Computed values

Compound  Space group  Theory  RPA underestimation of the cohesive energy [eV atom⁻¹]
Ca₅P₈  No. 12  derived from diffusion Monte Carlo on cohesion (with LDA's fixed nodes) and from the RPA on formation and cohesion (on r²SCAN's orbitals)  0.09